Calculated properties

Compound, Space group, Functional, Result
Ta3TiC3Si, Cm, DFT-PBEsol, cell volume 204.6 Å³; number of atoms in the cell 16; volume per atom 12.79 Å³
HfPtS₃Te, P3m1, rev-vdW-DF2, cell volume 135.9 Å³; number of atoms in the cell 6